compound & space group & method & remark & result \\
\hline
tetragonal K₂BaIrO₄ & I4̄m2, no. 119 & GGA-PBEsol & - & volume of the unit cell (Z = 2) 275.5 Å³ \\
Cs2Ag2Cu2TaVTe8 & P1 & r²SCAN+rVV10 & - & volume of the unit cell 527.2 Å³; number of atoms in the cell 16; volume per atom 32.95 Å³ \\
Si2CGe & Pmn21 & GGA-PBEsol & - & volume of the unit cell 117.5 Å³; number of atoms in the cell 8 \\
scacchite (MnCl2) & R-3m & r²SCAN+U+rVV10 & - & volume of the unit cell (hexagonal axes) 205.7 Å³; number of atoms in the cell 9 \\
tetragonal ScHfTaO₆ & P4₂nm, no. 102 & r²SCAN & - & volume of the unit cell 217.4 Å³; number of formula units Z 2 \\
monoclinic Zr₄FeNiAs₂ & Pm, no. 6 & MACE-MPA-0 (machine-learned potential) & - & volume of the unit cell 141.3 Å³; number of atoms in the cell 8; volume per atom 17.66 Å³ \\
tetragonal SrIrPdGa₂ & P4/nmm, no. 129 & PET-OMat-S (machine-learned potential) & - & volume of the unit cell (Z = 2) 200.3 Å³ \\
tetragonal CaMn₂Si₂C & P4/mmm, no. 123 & r²SCAN & - & volume of the unit cell (Z = 1) 85.98 Å³ \\
trigonal Cd₅HgTe₆ & P3m1, no. 156 & GGA-PBE & - & volume of the unit cell (12 atoms) 443.2 Å³ \\
tetragonal Li₁₃Mn₄(PO₄)₃P₄ & I4̄2m, no. 121 & HSE & - & volume of the unit cell 881.3 Å³; number of formula units Z 2; volume per atom 12.24 Å³ \\
caesium bismuth bromide perovskite & - & r²SCANh & - & volume of the unit cell (Z = 1) 554.7 Å³; volume per atom 39.62 Å³ \\
orthorhombic MgZn₂Te₃ & Cmc2₁, no. 36 & HSE & - & volume of the unit cell 734.0 Å³; number of formula units Z 4 \\
hexagonal Mo₃CrN₄ & P6̄m2, no. 187 & SevenNet-0 (machine-learned potential) & - & volume of the unit cell (Z = 1) 79.91 Å³ \\
triclinic Rb₂Ga₂Se₃S & P1, no. 1 & r²SCAN & - & volume of the unit cell (8 atoms) 251.8 Å³; volume per atom 31.47 Å³ \\
triclinic Lu₃BiMo₂O₁₂ & P1̄, no. 2 & r²SCAN+U & - & volume of the unit cell (36 atoms) 455.8 Å³; volume per atom 12.66 Å³ \\
orthorhombic Mg₃Y₆AlIn₂ & Immm, no. 71 & GGA-PBEsol & - & volume of the unit cell 602.4 Å³; number of formula units Z 2 \\
HfTaF6 & Fm-3m & DFT-LDA & doubtful: a missing or small moment may come from starting with too little spin, or none & volume of the unit cell (Z = 4) 535.4 Å³ \\
cubic nickel monophosphide & Fm3̄m, no. 225 & r²SCAN & - & volume of the unit cell 1017 Å³; number of atoms in the cell 64 \\
cubic Mn₄Co₃NiAl₄Si₄ & P4̄3m, no. 215 & GGA-PBE & - & volume of the unit cell 180.0 Å³; number of atoms in the cell 16 \\
monoclinic Sr₅As₂S₂ & C2/m, no. 12 & r²SCAN & - & volume of the unit cell (18 atoms) 616.0 Å³ \\
cubic iron platinum & Pm3̄m, no. 221 & GGA-PBEsol & not the ground state & volume of the unit cell (2 atoms) 27.31 Å³ \\
hexagonal V₄SiC₃ & P6₃/mmc, no. 194 & r²SCAN & - & volume of the unit cell (Z = 2) 161.3 Å³ \\
MgGeP2 & I-42d & r²SCAN & - & volume of the unit cell 351.8 Å³; number of atoms in the cell 16 \\
trigonal RbK₂AgCr₂O₈ & P3̄m1, no. 164 & MACE-MPA-0 (machine-learned potential) & - & volume of the unit cell 246.0 Å³; number of formula units Z 1 \\